BPt [I4/mmm]; BEEF-vdW; c-axis resistivity–mean free path product: 56.70 10⁻¹⁶ Ω m²